r²SCAN run on Pd2O3 (Cmmm, #65) finished: magnetization = 0.029 T, spin polarisation at the Fermi level = -31 %
r2SCAN+rVV10 run on 4H-NbSe2 (P-6m2, #187) finished: magnetization = 0.15 T, spin polarisation at the Fermi level = -64 %
r2SCAN+rVV10 run on Fr4PtO4 (I4/m, #87) finished: magnetization = 0.10 T, spin polarisation at the Fermi level = -100 %
r²SCAN run on Y2CuGe2 (C2/m, #12) finished: magnetization = 0.072 T, spin polarisation at the Fermi level = -38 %
r2SCAN+U+rVV10 run on CeVCl6 (C2/m, #12) finished: magnetization = 0.17 T, spin polarisation at the Fermi level = 100 %
r²SCAN run on Ni5Cu3 (R-3m) finished: magnetization = 0.36 T, spin polarisation at the Fermi level = -62 %
r2SCAN+U run on Na2MnOsO6 (I4/m, #87) finished: magnetization = 0.37 T, spin polarisation at the Fermi level = -68 %
r2SCAN+U run on KTl2UCl6 (C2/m, #12) finished: magnetization = 0.10 T
r²SCAN run on CaYb2O4 (Pnma, #62) finished: magnetization = 0.25 T
r2SCAN+U run on Ca2MgCr2O8·2H2O (P-1, #2) finished: magnetization = 0.12 T
r2SCAN+rVV10 run on C14H20N2NiO8S2 (P-1) finished: magnetization = 0.054 T
r²SCAN run on Nb2WCo9 (P4/mmm, #123) finished: magnetization = 0.37 T, spin polarisation at the Fermi level = -86 %
r²SCAN run on Eu3BN3 (P4/mmm) finished: magnetization = 2.20 T, spin polarisation at the Fermi level = 98 %
r2SCAN+rVV10 run on K3GdAs2S8 (C2/c) finished: magnetization = 0.22 T
r²SCAN run on La3YIr2 (C2/m) finished: magnetization = 0.017 T, spin polarisation at the Fermi level = 2 %
r2SCAN+U+rVV10 run on CsCdMnCl6 (C2, #5) finished: magnetization = 0.16 T